Simulation summary

r2SCAN+U run on CrBiCa2O6 in No. 11 finished: volume = 12 Å³/atom